Computed values

At the r2SCAN level, tetragonal NdB2C2 (P4/mbm) shows an E_form of -0.5 eV atom⁻¹. According to r2SCAN+rVV10, monoclinic Sn3AsSe6 (P21/m) has a worst-axis resistivity scaling figure of merit ρ_0 × λ of 124 ×10⁻¹⁶ Ω m².